r2SCAN+rVV10 with HSE06 band edges predicts that chalcopyrite CuBS₂ (110) with a hexagonal MoSe₂ (0001) overlayer has a band offset VBM(film) − VBM(substrate) of 0.82 eV and a band offset CBM(film) − CBM(substrate) of -0.51 eV.
PBEsol gives CsSnF₂Br (Cm) (+1.5% uniaxial deformation along [010], cell otherwise fixed) an ε_s of 12.8.
r2SCAN gives a Gd atom occupying a La site in glassy lanthanum-silicon-oxygen (18.2 at.% La, 18.2 at.% Si and 63.6 at.% O) (arithmetic mean over sites) (remark: the same calculation in HSE06 failed its lab check; a learned potential made the glass) a (+/0) CTL above the VBM of 0.27 eV and a (0/−) CTL above the VBM of 4.32 eV.
PBEsol on HSE06 bands + SOC gives electrons as charge carriers in InSiTe₃ (P-31m) a μ_drift (∥ a, 300 K) of 110 cm2/V·s and a drift mobility along the c axis at 300 K of 130 cm2/V·s.
r2SCAN gives CaAgBiF₆ (P4₂nm) an atomic volume of 17.3 Å³/atom.
r2SCAN+rVV10 gives ZnV₂O₂F₈ (P-1) (remark: without LO-TO splitting) a highest phonon wavenumber at q = 0 (without LO–TO splitting) of 1130 cm-1.
r2SCAN+rVV10 predicts that CrHfTiO₇ (P-3) has an atomic volume of 12.7 Å³/atom.
rev-vdW-DF2 predicts that TlTeS (P1) has a lowest zone-centre optic mode frequency (negative when imaginary) of 32.16 cm-1.
r2SCAN gives Cu₂AuPSe₄ (I-42m) a computed minimum direct band gap with spin-orbit coupling of 0.06 eV.
r2SCAN predicts that Pt₉ZnIn₂ (P4/mmm) has a reflectance at 450 nm of 59 %, a reflectance at 550 nm of 70 %, a reflectance at 633 nm of 63 % and a reflectance at 650 nm of 62 %.
r2SCAN predicts that UPdGe (Pnma) has an average Bader volume per U atom of 21.1 Å³, an average Bader volume per Pd atom of 20.0 Å³ and an average Bader volume per Ge atom of 19.4 Å³.
r2SCAN predicts that ZnSnP₄O₁₂ (C2/c) has an average Bader volume per Zn atom of 10.9 Å³, an average Bader volume per Sn atom of 19.1 Å³, an average Bader volume per P atom of 2.9 Å³ and an average Bader volume per O atom of 15.7 Å³.
r2SCAN+rVV10 predicts that the (001) surface of Ba3GeO (Pnma) (ending in 2 Ba over Ba, from the bulk band edges) has a valence band maximum below the vacuum level of 1.89 eV.
r2SCAN predicts that Sr₂IrPd₃Ga₄ (P-4m2) has a Sr 4d PDOS at E_F (states/eV/Sr atom) of 0.38, an Ir 5d PDOS at E_F (states/eV/Ir atom) of 0.36, a Pd 4d PDOS at E_F (states/eV/Pd atom) of 0.19, a Ga 4s PDOS at E_F (states/eV/Ga atom) of 0.061 and a Ga 4p PDOS at E_F (states/eV/Ga atom) of 0.46.
r2SCAN predicts that Mg₁₅Zn (P-6m2) has a plasma frequency ω_p of 6.20 eV, a Fermi velocity v_F (rms) of 9.38 ×10⁵ m/s, a ρλ of 12.7 ×10⁻¹⁶ Ω m², a lowest free-carrier plasma energy of 6.19 eV, an ω_p,max of 6.22 eV and a ρ × λ (best axis) of 12.5 ×10⁻¹⁶ Ω m².
r2SCAN+rVV10 predicts that C₁₆H₁₄O₁₀ (P-1) has a B/G ratio of 2.60, a longitudinal sound velocity v_L of 4.29 km/s, a sound velocity v_T (shear mode) of 2.16 km/s, a Debye sound velocity v_D of 2.43 km/s, a T_D of 350 K and a κ_ph,min of 1.1 W m-1 K-1.
r2SCAN predicts that Fe2Co3 (P3m1) has a net magnetic moment μ of 2.18 μ_B/atom.
r2SCAN gives CaNiCu₁₁ (C2/m) an interband part of Im ε(ω) at a photon energy of 3 eV of 9.4 and an interband part of Im ε(ω) at a photon energy of 5 eV of 4.5.
HSE06 gives a neutral Cu interstitial in Ga6PAs5 (C2) (36-atom cell, from the pure elements) (remark: doubtful: it includes the strain energy of another functional's geometry) a defect formation energy of 2.40 eV.
r2SCAN gives LaCu₂Au (Cmcm) a C_abs/V of a small sphere in water (400–700 nm) of 21 μm²/μm³ and a C_abs/V of a small sphere in water (700–1350 nm) of 5.0 μm²/μm³.
r2SCAN+rVV10 predicts that AgPbOBr (P4/nmm) has an electron effective mass m* of 0.29 mₑ.
r2SCAN+rVV10 with HSE06 band edges gives a Ga vacancy in digallium tritelluride (Cc) (Wyckoff position 4a at (0, 0.09, 0), chemical potentials most favourable to the defect) an energy of formation for net charge 0 with the electron chemical potential at the VBM of 1.39 eV, an energy of formation for net charge -1 with the electron chemical potential at the VBM of 1.42 eV, an energy of formation for net charge -2 with the electron chemical potential at the VBM of 2.57 eV and an energy of formation for net charge -3 with the electron chemical potential at the VBM of 3.29 eV.
HSE06 predicts that MgZn₂SeTeS (Cm) (remark: doubtful) has a directional harmonic mean hole mass ⟨1/m_h*⟩⁻¹ of 0.388 mₑ.
PBEsol + SOC gives YPt₅Al₂ (I4/mmm) a λ_e-ph of 0.16, a relative contribution of the three lowest phonon branches to λ of 31 %, a superconducting critical temperature T_c of 0.00 K, a T_c (anisotropic) of 0.00 K, a Sommerfeld constant γ including the electron-phonon factor (1 + λ) of 4.4 mJ/(K² mol of formula units) and an electronic density of states N(E_F) for both spin directions of 0.20 per eV per atom.